1. HfO2 [Pca21], vacancy of Hf next to a vacancy of O: HSE06 (remark: the host may rearrange around v_Hf–v_O(0); v_Hf can rearrange into a lower defect) pairing energy (positive means attraction) for V_Hf[2-] + V_O[2+] -> (V_Hf-V_O)[0] 2.23 eV
2. BN [No. 216], (C_B + V_N) complex: HSE06 (remark: C_B–v_N(-2) can rearrange into a lower defect; the host may rearrange around C_B–v_N(-2); C_B–v_N can rearrange into a lower defect; v_N can rearrange into a lower defect) pairing energy (positive means attraction) for E_F at the CBM 3.54 eV
3. AlN, (Ge_Al + Mg_Al) complex: PBE0 pairing energy (positive means attraction) for Ge_Al[+] + Mg_Al[0] -> (Ge_Al-Mg_Al)[+] 0.13 eV, pairing energy (positive means attraction) for Ge_Al[+] + Mg_Al[-] -> (Ge_Al-Mg_Al)[0] 0.59 eV, pairing energy (positive means attraction) for Ge_Al[-] + Mg_Al[-] -> (Ge_Al-Mg_Al)[2-] -0.28 eV
4. alpha-quartz O2Si [No. 154], (Mg_Si + K_i) complex: HSE06 pairing energy (positive means attraction) for E_F at midgap 2.61 eV
5. sapphire (Al2O3), (Y_Al + O_i) complex: HSE06 (remark: the host may rearrange around O_i(+2)) pairing energy (positive means attraction) for E_F at the VBM 0.33 eV
6. beta-N4Si3, (O_N + V_N) complex: HSE06 (remark: the host may rearrange around O_N(0)) pairing energy (positive means attraction) for neutral pair from neutral constituents 2.68 eV
7. rutile O2Ti, (V_Ti + H_i) complex: HSE06 (remark: sensitive to the host's soft mode; the host may rearrange around v_Ti–H_i(+1); the host may rearrange around v_Ti(0)) pairing energy (positive means attraction) for Fermi level at the host's own trapped hole's level 0.39 eV
8. β-Ga2O3 [C2/m], C on O's site next to C on O's site: HSE06 (remark: C_O–C_O(+6) may not be converged; the host may rearrange around C_O–C_O(+6); C_O(+5) may not be converged) pairing energy (positive means attraction) for Fermi level at the host's own trapped hole's level -5.97 eV